With PBEsol, we obtain for Co3Pt (I4/mmm) a unit cell volume (Z = 4) of 187.3 Å³.